* BaYNiO4 (space group I4mm): r2SCAN+U unscreened plasma frequency 1.84 eV, Fermi velocity v_F (rms) 3.38 ×10⁵ m/s, ρ·λ 53.2 ×10⁻¹⁶ Ω m², smallest intraband plasma frequency 0.68 eV, maximum Drude plasma frequency 2.20 eV, ρλ along the most favorable axis 37.6 ×10⁻¹⁶ Ω m²
* CoInSb (space group F-43m, #216): r2SCAN unscreened plasma frequency 3.59 eV, Fermi velocity v_F (rms) 4.10 ×10⁵ m/s, ρ·λ 16.4 ×10⁻¹⁶ Ω m²
* Y2Zn2Ga3 (space group Cmcm): r2SCAN unscreened plasma frequency 3.04 eV, Fermi velocity v_F (rms) 5.03 ×10⁵ m/s, ρ·λ 29.1 ×10⁻¹⁶ Ω m², smallest intraband plasma frequency 2.15 eV, maximum Drude plasma frequency 4.22 eV, ρλ along the most favorable axis 15.8 ×10⁻¹⁶ Ω m²
* Ca2RhPt3As4 (space group P-4m2, #115): r2SCAN unscreened plasma frequency 3.61 eV, Fermi velocity v_F (rms) 3.89 ×10⁵ m/s, ρ·λ 17.0 ×10⁻¹⁶ Ω m², smallest intraband plasma frequency 2.89 eV, maximum Drude plasma frequency 3.92 eV, ρλ along the most favorable axis 13.8 ×10⁻¹⁶ Ω m²
* Ni5SiP (space group P4/mmm, #123): r2SCAN unscreened plasma frequency 3.73 eV, Fermi velocity v_F (rms) 3.06 ×10⁵ m/s, ρ·λ 12.4 ×10⁻¹⁶ Ω m², smallest intraband plasma frequency 3.65 eV, maximum Drude plasma frequency 3.88 eV, ρλ along the most favorable axis 12.3 ×10⁻¹⁶ Ω m²
* YbMg2Sb2 (space group P-3m1, #164): r2SCAN+rVV10 unscreened plasma frequency 0.64 eV, Fermi velocity v_F (rms) 1.97 ×10⁵ m/s, ρ·λ 352 ×10⁻¹⁶ Ω m², smallest intraband plasma frequency 0.34 eV, maximum Drude plasma frequency 0.74 eV, ρλ along the most favorable axis 278 ×10⁻¹⁶ Ω m²
* Hf3VPd12 (space group P4/mmm, #123): r2SCAN unscreened plasma frequency 2.97 eV, Fermi velocity v_F (rms) 5.42 ×10⁵ m/s, ρ·λ 38.1 ×10⁻¹⁶ Ω m², smallest intraband plasma frequency 2.48 eV, maximum Drude plasma frequency 3.19 eV, ρλ along the most favorable axis 32.4 ×10⁻¹⁶ Ω m²
* RbNi2F6 (space group Fd-3m, #227): r2SCAN+U unscreened plasma frequency 1.66 eV, Fermi velocity v_F (rms) 2.96 ×10⁵ m/s, ρ·λ 58.7 ×10⁻¹⁶ Ω m², degree of spin polarization of the current 100 %
* AlTiN2 (space group P4/mmm, #123): r2SCAN unscreened plasma frequency 5.94 eV, Fermi velocity v_F (rms) 6.98 ×10⁵ m/s, ρ·λ 9.85 ×10⁻¹⁶ Ω m², smallest intraband plasma frequency 5.54 eV, maximum Drude plasma frequency 6.13 eV, ρλ along the most favorable axis 9.58 ×10⁻¹⁶ Ω m²
* Sc2CuZn2 (space group C2/m): r2SCAN unscreened plasma frequency 3.40 eV, Fermi velocity v_F (rms) 3.32 ×10⁵ m/s, ρ·λ 15.6 ×10⁻¹⁶ Ω m², smallest intraband plasma frequency 2.37 eV, maximum Drude plasma frequency 4.56 eV, ρλ along the most favorable axis 9.38 ×10⁻¹⁶ Ω m²
* Ta2TeSe3 (space group P-6m2): r2SCAN+rVV10 unscreened plasma frequency 1.92 eV, Fermi velocity v_F (rms) 2.73 ×10⁵ m/s, ρ·λ 39.3 ×10⁻¹⁶ Ω m², smallest intraband plasma frequency 0.67 eV, maximum Drude plasma frequency 2.30 eV, ρλ along the most favorable axis 27.4 ×10⁻¹⁶ Ω m²
* Zr3Cu4Sn4 (space group Immm): r2SCAN unscreened plasma frequency 3.10 eV, Fermi velocity v_F (rms) 3.72 ×10⁵ m/s, ρ·λ 20.9 ×10⁻¹⁶ Ω m², smallest intraband plasma frequency 2.91 eV, maximum Drude plasma frequency 3.41 eV, ρλ along the most favorable axis 17.2 ×10⁻¹⁶ Ω m²
* KCoVS3 (space group P21/m, #11): r2SCAN unscreened plasma frequency 0.56 eV, Fermi velocity v_F (rms) 1.46 ×10⁵ m/s, ρ·λ 260 ×10⁻¹⁶ Ω m², smallest intraband plasma frequency 0.08 eV, maximum Drude plasma frequency 0.85 eV, ρλ along the most favorable axis 129 ×10⁻¹⁶ Ω m²
* TaNb8 (space group I4/mmm): r2SCAN unscreened plasma frequency 7.82 eV, Fermi velocity v_F (rms) 5.54 ×10⁵ m/s, ρ·λ 4.80 ×10⁻¹⁶ Ω m², smallest intraband plasma frequency 7.53 eV, maximum Drude plasma frequency 8.37 eV, ρλ along the most favorable axis 4.14 ×10⁻¹⁶ Ω m²
* Ce2NiS4 (space group P21/m, #11): r2SCAN unscreened plasma frequency 1.88 eV, Fermi velocity v_F (rms) 1.93 ×10⁵ m/s, ρ·λ 54.4 ×10⁻¹⁶ Ω m², smallest intraband plasma frequency 0.24 eV, maximum Drude plasma frequency 3.24 eV, ρλ along the most favorable axis 20.2 ×10⁻¹⁶ Ω m²
* Ti2AlSn (space group P4/mmm, #123): r2SCAN unscreened plasma frequency 4.06 eV, Fermi velocity v_F (rms) 4.23 ×10⁵ m/s, ρ·λ 13.3 ×10⁻¹⁶ Ω m², smallest intraband plasma frequency 3.57 eV, maximum Drude plasma frequency 4.29 eV, ρλ along the most favorable axis 12.1 ×10⁻¹⁶ Ω m²
* La2PtCu3 (space group Pmm2): r2SCAN unscreened plasma frequency 4.42 eV, Fermi velocity v_F (rms) 4.66 ×10⁵ m/s, ρ·λ 12.8 ×10⁻¹⁶ Ω m², smallest intraband plasma frequency 3.79 eV, maximum Drude plasma frequency 4.73 eV, ρλ along the most favorable axis 11.5 ×10⁻¹⁶ Ω m²
* Pd6SnBi2 (space group I4mm, #107): r2SCAN unscreened plasma frequency 3.39 eV, Fermi velocity v_F (rms) 4.67 ×10⁵ m/s, ρ·λ 21.9 ×10⁻¹⁶ Ω m², smallest intraband plasma frequency 2.62 eV, maximum Drude plasma frequency 3.72 eV, ρλ along the most favorable axis 18.5 ×10⁻¹⁶ Ω m²
* Y6As2TeSe3 (space group C2/m): r2SCAN+rVV10 unscreened plasma frequency 3.46 eV, Fermi velocity v_F (rms) 5.71 ×10⁵ m/s, ρ·λ 24.8 ×10⁻¹⁶ Ω m², smallest intraband plasma frequency 2.92 eV, maximum Drude plasma frequency 4.06 eV, ρλ along the most favorable axis 18.9 ×10⁻¹⁶ Ω m²
* SrNiZr2N4 (space group Cmcm, #63): r2SCAN unscreened plasma frequency 1.79 eV, Fermi velocity v_F (rms) 3.47 ×10⁵ m/s, ρ·λ 53.9 ×10⁻¹⁶ Ω m², smallest intraband plasma frequency 0.24 eV, maximum Drude plasma frequency 2.80 eV, ρλ along the most favorable axis 22.2 ×10⁻¹⁶ Ω m²
* Pd3Pt2Cu4 (space group C2/m, #12): r2SCAN unscreened plasma frequency 4.67 eV, Fermi velocity v_F (rms) 4.46 ×10⁵ m/s, ρ·λ 12.0 ×10⁻¹⁶ Ω m², smallest intraband plasma frequency 4.15 eV, maximum Drude plasma frequency 5.06 eV, ρλ along the most favorable axis 10.7 ×10⁻¹⁶ Ω m²
* YGa5Al (space group P4/mmm, #123): r2SCAN unscreened plasma frequency 6.13 eV, Fermi velocity v_F (rms) 8.82 ×10⁵ m/s, ρ·λ 12.2 ×10⁻¹⁶ Ω m², smallest intraband plasma frequency 5.57 eV, maximum Drude plasma frequency 6.39 eV, ρλ along the most favorable axis 11.7 ×10⁻¹⁶ Ω m²
* Mg2Pt4ZnSi3 (space group P-4m2, #115): r2SCAN unscreened plasma frequency 4.35 eV, Fermi velocity v_F (rms) 5.86 ×10⁵ m/s, ρ·λ 16.1 ×10⁻¹⁶ Ω m², smallest intraband plasma frequency 3.79 eV, maximum Drude plasma frequency 4.60 eV, ρλ along the most favorable axis 14.6 ×10⁻¹⁶ Ω m²
* ScC (space group Pnma): r2SCAN unscreened plasma frequency 1.86 eV, Fermi velocity v_F (rms) 2.49 ×10⁵ m/s, ρ·λ 38.6 ×10⁻¹⁶ Ω m², smallest intraband plasma frequency 1.43 eV, maximum Drude plasma frequency 2.29 eV, ρλ along the most favorable axis 26.2 ×10⁻¹⁶ Ω m²
* Cu5AuZnGa2 (space group Cmc21, #36): r2SCAN unscreened plasma frequency 6.09 eV, Fermi velocity v_F (rms) 8.38 ×10⁵ m/s, ρ·λ 11.6 ×10⁻¹⁶ Ω m², smallest intraband plasma frequency 5.44 eV, maximum Drude plasma frequency 6.59 eV, ρλ along the most favorable axis 10.3 ×10⁻¹⁶ Ω m²
* GdYRh2Ga (space group Imm2, #44): r2SCAN unscreened plasma frequency 3.16 eV, Fermi velocity v_F (rms) 3.99 ×10⁵ m/s, ρ·λ 22.0 ×10⁻¹⁶ Ω m², smallest intraband plasma frequency 2.19 eV, maximum Drude plasma frequency 4.28 eV, ρλ along the most favorable axis 13.9 ×10⁻¹⁶ Ω m²
* Mg4In10Ga (space group I4/m, #87): r2SCAN unscreened plasma frequency 5.60 eV, Fermi velocity v_F (rms) 8.81 ×10⁵ m/s, ρ·λ 14.6 ×10⁻¹⁶ Ω m², smallest intraband plasma frequency 4.63 eV, maximum Drude plasma frequency 6.02 eV, ρλ along the most favorable axis 12.9 ×10⁻¹⁶ Ω m²
* V12Co3Ni (space group Pmmm, #47): r2SCAN unscreened plasma frequency 2.75 eV, Fermi velocity v_F (rms) 2.29 ×10⁵ m/s, ρ·λ 16.4 ×10⁻¹⁶ Ω m², smallest intraband plasma frequency 2.66 eV, maximum Drude plasma frequency 2.83 eV, ρλ along the most favorable axis 15.2 ×10⁻¹⁶ Ω m²
* Ba2RhAgGa (space group P4/nmm, #129): r2SCAN unscreened plasma frequency 2.30 eV, Fermi velocity v_F (rms) 3.60 ×10⁵ m/s, ρ·λ 35.4 ×10⁻¹⁶ Ω m², smallest intraband plasma frequency 1.60 eV, maximum Drude plasma frequency 2.58 eV, ρλ along the most favorable axis 28.8 ×10⁻¹⁶ Ω m²
* Y7InS5 (space group Cmcm, #63): r2SCAN unscreened plasma frequency 2.55 eV, Fermi velocity v_F (rms) 3.45 ×10⁵ m/s, ρ·λ 28.3 ×10⁻¹⁶ Ω m², smallest intraband plasma frequency 1.99 eV, maximum Drude plasma frequency 2.95 eV, ρλ along the most favorable axis 20.7 ×10⁻¹⁶ Ω m²
* Sc3RuB7 (space group Cmcm, #63): r2SCAN unscreened plasma frequency 2.13 eV, Fermi velocity v_F (rms) 2.42 ×10⁵ m/s, ρ·λ 31.5 ×10⁻¹⁶ Ω m², smallest intraband plasma frequency 1.90 eV, maximum Drude plasma frequency 2.31 eV, ρλ along the most favorable axis 25.5 ×10⁻¹⁶ Ω m²
* Ru2TaSn (space group I4/mmm): r2SCAN unscreened plasma frequency 4.07 eV, Fermi velocity v_F (rms) 5.52 ×10⁵ m/s, ρ·λ 16.5 ×10⁻¹⁶ Ω m², smallest intraband plasma frequency 1.68 eV, maximum Drude plasma frequency 6.64 eV, ρλ along the most favorable axis 6.22 ×10⁻¹⁶ Ω m²